Computed values

Na2TlHgF8 in P-1; r2SCAN meta-GGA; mean Bader charge on sodium atoms 0.91 e; mean Bader charge on thallium atoms 1.95 e; mean Bader charge on mercury atoms 1.62 e; mean Bader charge on fluorine atoms -0.67 e
hexagonal SrCuAs (strontium copper arsenide) in P63/mmc, conduction electrons; HSE06 + spin-orbit coupling; Seebeck coefficient S at T = 300 K and doping concentration 1e+18 cm⁻³ -594 uV/K; Seebeck coefficient S at T = 300 K and doping concentration 1e+19 cm⁻³ -396 uV/K; Seebeck coefficient S at T = 300 K and doping concentration 1e+20 cm⁻³ -204 uV/K; Seebeck coefficient S at T = 300 K and doping concentration 1e+21 cm⁻³ -56 uV/K
K3TlBr4 in I4/mmm; HSE06 hybrid DFT; theoretical direct gap Eg^dir 3.98 eV; bandgap calculated with spin–orbit coupling (SOC) 3.41 eV; theoretical smallest same-k valence-to-conduction gap with SOC 3.41 eV
tetragonal FeRh5Al4 intermetallic in P4/mmm; r2SCAN meta-GGA; interband ε2 averaged over 800–2500 nm 24